* Sc3AgO (I4/mcm): DFT (r2SCAN) worst-axis ρ0λ 55.2 ×10⁻¹⁶ Ω m²
* NiPd4Cu3 (P4/mmm): DFT (r2SCAN) average volume per atom 13.2 Å³/atom
* Ni2MnTe3 (Pmmn, no. 59): r2SCAN+rVV10 crystal density 6.98 g cm⁻³, energy relative to competing phases 94 meV per atom, crystal binding energy relative to isolated atoms 3.67 eV atom⁻¹, density of states at the Fermi level 0.61 per eV per atom
* PNO (I2_12_12_1, no. 24): hybrid DFT (HSE06) lattice parameter a 4.490 Å, length of lattice vector b 4.826 Å, cell length c 7.014 Å, crystal density 2.665 g cm⁻³, average nearest-neighbor distance 1.565 Å